Computed values

compound & space group & case & method & remark & result \\
\hline
AlGeTe$_{3}$ & Cmc2$_{1}$, no. 36 & - & r2SCAN+rVV10 & - & closest Al–Te contact distance 2.61 Å; closest Ge–Te contact distance 2.83 Å \\
VFe2 & Immm & - & PBEsol & doubtful & ν$_{VRH}$ 0.303; aggregate compressional wave velocity V$_{P}$ 6.572 km/s; shear sound speed (polycrystalline) 3.492 km/s; Debye temperature from elastic constants 516.0 K \\
InAl$_{3}$P$_{3}$As & Pmm2, no. 25 & at 3 GPa & HSE06 & - & calculated minimum direct band gap 2.245 eV \\
Zr$_{4}$S$_{5}$Se$_{3}$ & Pm, no. 6 & - & BEEF-vdW & - & mean atomic volume 26 Å³/atom \\